DFT-r2SCAN gives a neutral Mg vacancy ($\mathrm{V_{Mg}}$) in PtMgSi (space group #62) (Mg-rich) a formation energy of 1.33 eV.
DFT-PBEsol gives TeO$_{2}$ (space group #43) an effective mass of electrons of 1.05 m0.
DFT-r2SCAN predicts that Ba3Rh4Zn2 (space group C2/m) has a shear modulus G of 19.7 GPa, an elastic modulus (E) of 53.2 GPa, a Poisson's coefficient ν of 0.35, a mass per unit volume of 7.37 g/cc, a K of 57.4 GPa and a universal elastic anisotropy index of 1.3.
DFT-r2SCAN gives Sn$_{4}$Co (space group #68) an atomic volume of 22.4 Å³ per atom.
DFT-r2SCAN predicts that the CoGeS(001) surface (space group #14) (terminated by Ge over S) has a work function Φ of 4.96 eV.
DFT-r2SCAN predicts that Bi$_{2}$YbO$_{4}$I (space group #123) (300 K) has a median v$_{g}$ (heat carriers, highest-κ direction) of 1.7 km s⁻¹ and a median heat-carrier lifetime in the most thermally conductive direction of 11 ps.
BEEF-vdW predicts that a neutral Mn-on-Fe antisite in MnFeSi2 (space group P4/mmm) (32-atom cell) has a DOS within ~0.4 eV of E$_{F}$ of 0.674 states/eV per atom, a spin polarisation in the vicinity of the Fermi level of -18.17 %, a net spin magnetic moment per cell of 4.319 μ_B and a largest on-site spin moment of 1.414 μ_B.
r²SCAN + SOC predicts that holes in the valence band of As$_{2}$TeSe$_{2}$ (space group #12) (remark: The undoped crystal's own electrons and holes change the coefficient by 10 μV/K or more up to 10¹⁸ per cm³ at 600 K and up to 10¹⁹ at 900 K, and the second set's often at heavier doping and lower temperature too. Those values, of which some even have their sign reversed, hang on the gap, and on giving electrons and holes the same relaxation time. r2SCAN usually makes a gap too narrow. HSE06 gives these bands a gap of 0.91 eV) has a Seebeck coefficient α for a doping density of 1e+18/cm³ at 300 K of 491 μV K⁻¹, a Seebeck coefficient α for a doping density of 1e+19/cm³ at 300 K of 303 μV K⁻¹, a Seebeck coefficient α for a doping density of 1e+20/cm³ at 300 K of 160 μV K⁻¹ and a Seebeck coefficient α for a doping density of 1e+21/cm³ at 300 K of 65 μV K⁻¹.
DFT-r2SCAN gives Co$_{6}$MnHf$_{2}$ (space group #69) a volume dependence of the magnetic moment, ∂ln m/∂ln V of 0.92 and a K of 169 GPa.
DFT-r2SCAN gives Mg2In7 (space group P-31m) an interband ε$_{2}$ at 3 eV of 4.7 and an interband ε$_{2}$ at 5 eV of 0.95.
r²SCAN+rVV10 with HSE06 band edges gives F on S's site in WMoS4 (space group Amm2) (site 4d at 0 0.12 0.33) a (+/0) CTL above the VBM of 0.74 eV, a (+/0) CTL below the CBM of 0.79 eV, a (0/-) CTL above the VBM of 1.41 eV and a (0/-) CTL below the CBM of 0.12 eV.
DFT-r2SCAN predicts that Ti8TaNb2 (space group C2/m) has a number of 3d electrons per titanium atom in filled states of 2.9, an occupied Ti 3d band center relative to the Fermi level of -1.22 eV, a number of 5d electrons per tantalum atom in filled states of 4.2, an occupied Ta 5d band center relative to the Fermi level of -1.58 eV, a number of 4d electrons per niobium atom in filled states of 4.6 and an occupied Nb 4d band center relative to the Fermi level of -1.49 eV.
r²SCAN+rVV10 gives the stannite HgCu$_{2}$SiTe$_{4}$(110) surface (space group #121) (terminated by a half-occupied layer of Cu over Te) a direction-averaged surface stress (tensile positive) of 0.2 N/m.
MS0 gives ordered In$_{0.25}$Al$_{0.5}$Ga$_{0.25}$As$_{0.5}$Sb$_{0.5}$ (space group #6) a calculated lowest direct bandgap of 0.374 eV.
DFT-r2SCAN predicts that CuKP$_{3}$O$_{9}$ (space group #1) has a valence-band effective DOS at 300 K of 9.6e+20 cm⁻³, a separation of the two highest valence bands in the VBM spin channel of 0.94 eV and an energy distance to the opposite-spin VBM of 0.69 eV.
DFT-r2SCAN gives Sn$_{4}$AuPt$_{3}$Ca$_{2}$ (space group #115) a 3d-projected local density of states at the Fermi level per eV per calcium atom of 0.35, a 5d-projected local density of states at the Fermi level per eV per platinum atom of 0.23, a 5d-projected local density of states at the Fermi level per eV per gold atom of 0.11, a 5s-projected local density of states at the Fermi level per eV per tin atom of 0.039 and a 5p-projected local density of states at the Fermi level per eV per tin atom of 0.44.
DFT-r2SCAN predicts that ZnY$_{5}$Si$_{2}$ (space group #140) has a single-crystal elastic constant C11 of 118 GPa, a single-crystal elastic constant C12 of 33.3 GPa, a single-crystal elastic constant C13 of 42.6 GPa, a single-crystal elastic constant C33 of 99.7 GPa, a single-crystal elastic constant C44 of 40.5 GPa and a single-crystal elastic constant C66 of 37.3 GPa.
DFT-r2SCAN gives Ti2Ir3Al (space group Cmmm) a plasma frequency ω$_{p}$ of 3.86 eV, a root-mean-square Fermi velocity of 3.02 ×10⁵ m/s, a bulk resistivity × electron mean free path of 11.1 ×10⁻¹⁶ Ω m², a minimum unscreened plasma frequency of 2.40 eV, a ħω_p (max) of 4.59 eV and a figure of merit ρλ along the optimal transport axis of 8.29 ×10⁻¹⁶ Ω m².
DFT-HSE06 gives PdMg$_{3}$Ca$_{2}$ (space group #166) a calculated band gap of 0.00 eV.
MACE-MPA-0 (machine-learned potential) predicts that FeRuTiGe (space group #216) has a lowest q = 0 optical phonon frequency ν$_{opt}$ (minus sign if imaginary) of 216.6 cm-1.
r²SCAN+rVV10 gives MgH$_{2}$ (100) on hexagonal MoTe$_{2}$ (0001) an interface separation energy of 0.23 J/m2, a shortest nearest-neighbour distance across the interface of 3.06 angstrom and an interface dipole Δ of 0.17 eV.
DFT-r2SCAN predicts that K$_{2}$PtC$_{4}$N$_{4}$I$_{2}$ (space group #14) has a number of 3p electrons per potassium atom in filled states of 6.0, a potassium 3p band centre (filled states only, valence band top at zero) of -12.13 eV, a number of 5d electrons per platinum atom in filled states of 8.3, a platinum 5d band centre (filled states only, valence band top at zero) of -4.77 eV, a number of 2p electrons per carbon atom in filled states of 2.6 and a carbon 2p band centre (filled states only, valence band top at zero) of -3.96 eV.
evGW@r²SCAN predicts that ordered In$_{0.6}$Al$_{0.4}$N (space group #44) has a calculated band gap of 1.85 eV. Experiment gives In0.6Al0.4N (alloy, P63mc) an optical gap of 2.3 eV (film, 298 K, apparent gap, high residual carrier concentration, optical transmittance).
DFT-r2SCAN predicts that PtTl$_{2}$S$_{2}$ (space group #55) has a shortest Pt–S bond length of 2.37 angstrom and a shortest Tl–Pt bond length of 3.01 angstrom.